DFT results

Co13Ni2 (P-1) | r²SCAN | unit cell volume 164.2 Å³ | number of atoms in the cell 15
Hf3N (P6322) | GGA-PBEsol | unit-cell volume (Z = 2) 136.0 Å³ | volume per atom 17.00 Å³
BaSrZr2O6 (P4/mmm) | MACE-MPA-0+D3(BJ) (machine-learned potential) | unit cell volume (10 atoms) 148.5 Å³ | volume per atom 14.85 Å³
CrWO6 (P21/c) | HSE | volume of the unit cell 574.1 Å³ | number of formula units Z 4
rock salt titanium carbide | AM05 | volume of the conventional unit cell (8 atoms) 79.07 Å³ | volume per atom 9.883 Å³
CdCsNa₃Te₃ (Pmm2) | HSEsol | cell volume (Z = 1) 277.7 Å³
zinc germanate (Imma) | PET-OMAD-S (machine-learned potential) | volume of the conventional unit cell 589.9 Å³ | number of formula units Z 8
K2(ClF4)(HF2) (P-1) | r²SCAN | cell volume V 150.6 Å³ | number of atoms in the cell 10
CsPt2O4 (I41/a) | GGA-PBEsol | conventional cell volume 473.5 Å³ | number of formula units Z 4 | volume per atom 16.91 Å³
AgPt₆Sc (P4/mmm) | GGA-PBEsol | unit-cell volume (8 atoms) 123.1 Å³ | volume per atom 15.38 Å³
Al₂GaTe₃ (C2/m) | r2SCAN+rVV10 | conventional cell volume (Z = 4) 747.4 Å³
Cd₂GeS₄ (I4̄2m) | MACE-MPA-0 (machine-learned potential) | conventional cell volume 365.4 Å³ | number of formula units Z 2
Hg₂MgO₃ (Cmc2₁) | r²SCAN | conventional cell volume (Z = 4) 372.4 Å³
fluorite calcium fluoride | r2SCAN+rVV10 | volume of the conventional unit cell 158.6 Å³ | number of formula units Z 4
AlN₃PSb₃ (P3m1) | PBE0 | conventional cell volume 149.8 Å³ | number of formula units Z 1 | volume per atom 18.72 Å³
GeLi₆Rh₂Zn (Amm2) | GGA-PBE | unit cell volume 302.8 Å³ | number of formula units Z 2